First-principles data

compound; space group; method; energy above hull [meV/atom]; cohesive energy [eV/atom]; density [g/cm³]
C₃H₅N₁₃O₂; C2/c, no. 15; r²SCAN+rVV10; 453; 4.37; 1.91